* (C6H16O2N4)F2 [#14]: HSE06+D3 magnetic moment 0.00 μB/formula unit
* D022 VNi3: DFT-r2SCAN net magnetic moment 0.00 μB per formula unit
* LiFe3O5 [#1]: DFT-r2SCAN net moment per formula unit 0.00 μB
* NiSeO3 [#12]: r2SCAN+U+rVV10 total spin moment per formula unit 0.00 μB
* Nb3O7F [#65]: DFT-r2SCAN total magnetic moment per formula unit 0.00 μB
* Ba3AlSb3 [Cmce]: r2SCAN+rVV10 M_tot per f.u. 0.00 Bohr magnetons
* La4Ir [#57]: DFT-PBEsol total spin moment 0.00 μB/formula unit
* Fe2AgMg3 [#123]: PBEsol+SOC (remark: another spin order may be lower) total spin moment per formula unit 4.50 μB